Simulation summary

According to LDA, TiRuCoGa [F-43m, #216] (remark: without LO-TO splitting) has a highest-frequency Γ mode without LO–TO splitting of 267 cm^-1.
At the r²SCAN level, CaScAl2 [P4/mmm] shows an average atomic basin volume of calcium from Bader analysis of 14.8 Å^3, an average atomic basin volume of scandium from Bader analysis of 12.9 Å^3 and an average atomic basin volume of aluminum from Bader analysis of 30.3 Å^3.